GaTiTaO6 (P42nm, tetragonal) by r2SCAN => unit cell volume (Z = 2) 192.2 Å³, volume per atom 10.68 Å³
Na2BaGeO4 (I-42m) by r2SCAN => cell volume V 236.5 Å³, number of atoms in the cell 16
HfTi (C2/m) by PBEsol => volume of the conventional unit cell 153.2 Å³, number of formula units Z 4
BaCaCu2Zn2 (P-3m1, trigonal) by PBEsol => unit-cell volume (6 atoms) 133.0 Å³
LiAg5Br8 (I-4, tetragonal) by r²SCAN+rVV10 => cell volume V (Z = 2) 699.4 Å³
Ni4Pd3 (I4/mmm, tetragonal) by PET-OMat-S (machine-learned potential) => cell volume V 179.3 Å³, number of atoms in the cell 14
In4GaBAs6 (Pm, monoclinic) by PBEsol => unit cell volume 294.0 Å³, number of atoms in the cell 12
Sc2Hf3CO2 (P63/mmc, hexagonal) by r2SCAN => unit cell volume 232.5 Å³, number of formula units Z 2
A15 V3Ga (Pm-3n) by PBEsol => unit cell volume 106.6 Å³, number of atoms in the cell 8, volume per atom 13.33 Å³
ScGaSb2 (P3m1, trigonal) by PET-OMAD-S (machine-learned potential) => unit-cell volume 125.8 Å³, number of atoms in the cell 4
Co2Hf3Si4 (C2/m) by MACE-MPA-0 (machine-learned potential) => unit cell volume (18 atoms) 269.4 Å³, volume per atom 14.96 Å³
Ce4H(NH2)3N4 (Cm, monoclinic) by PBEsol => unit cell volume 384.8 Å³, number of atoms in the cell 36, volume per atom 10.69 Å³